Simulation summary

Within r²SCAN+rVV10, Y6As5Te in C2/m is found to have an interband part of Im ε(ω) at a photon energy of 3 eV of 9.8 and an interband part of Im ε(ω) at a photon energy of 5 eV of 9.3.
Sc2CuB6 in Pbam was studied in r²SCAN, where its interband part of Im ε(ω) at a photon energy of 3 eV equals 10 and its interband part of Im ε(ω) at a photon energy of 5 eV equals 7.7.
Within r²SCAN, BaRhPt2In4 in R-3m is found to have an interband part of Im ε(ω) at a photon energy of 3 eV of 8.6 and an interband part of Im ε(ω) at a photon energy of 5 eV of 7.2.
Within r²SCAN, Ni5ZnAl4 in P4/mmm is found to have an interband part of Im ε(ω) at a photon energy of 3 eV of 11 and an interband part of Im ε(ω) at a photon energy of 5 eV of 8.9.
Within r²SCAN, Zr10MoBi5 in I422 is found to have an interband part of Im ε(ω) at a photon energy of 3 eV of 13 and an interband part of Im ε(ω) at a photon energy of 5 eV of 12.
LaAu2Si in Cmcm was studied in r²SCAN, where its interband part of Im ε(ω) at a photon energy of 0.5 eV equals 38, its interband part of Im ε(ω) at a photon energy of 0.75 eV equals 31, its interband part of Im ε(ω) at a photon energy of 1 eV equals 27, its interband part of Im ε(ω) at a photon energy of 1.25 eV equals 18, its interband part of Im ε(ω) at a photon energy of 1.5 eV equals 21 and its interband part of Im ε(ω) at a photon energy of 2 eV equals 20.
La3CoAg in C2/m was studied in r²SCAN, where its interband part of Im ε(ω) at a photon energy of 0.5 eV equals 86, its interband part of Im ε(ω) at a photon energy of 0.75 eV equals 61, its interband part of Im ε(ω) at a photon energy of 1 eV equals 44, its interband part of Im ε(ω) at a photon energy of 1.25 eV equals 34, its interband part of Im ε(ω) at a photon energy of 1.5 eV equals 30 and its interband part of Im ε(ω) at a photon energy of 2 eV equals 21.
Ag6Au5In in Immm was studied in r²SCAN, where its interband part of Im ε(ω) at a photon energy of 3 eV equals 4.3 and its interband part of Im ε(ω) at a photon energy of 5 eV equals 4.1.